{"compound": "Ba2ZnSb2", "space_group": "Ibam", "method": "r2SCAN+rVV10", "Zn–Sb nearest-neighbor distance [Å]": 2.77, "Ba–Zn nearest-neighbor distance [Å]": 3.37}
{"compound": "AgNiScF6", "space_group": "P-31c", "method": "r2SCAN+U", "Ni–F nearest-neighbor distance [Å]": 2.01, "Sc–F nearest-neighbor distance [Å]": 2.03, "Ag–F nearest-neighbor distance [Å]": 2.47}